{"formula": "ordered Mg0.8Cd0.2Te", "sg": "P3m1", "xc": "r²SCAN+rVV10 and r²SCAN", "mean longitudinal polar phonon [meV]": 31}
{"formula": "In4Ga2Se5S", "sg": "P3m1", "case": "+2.4% uniaxial strain along [1-100], other dimensions held", "xc": "rev-vdW-DF2", "energy relative to the unstrained cell [meV/atom]": 3.234, "uniaxial stress, positive in tension [GPa]": 1.600}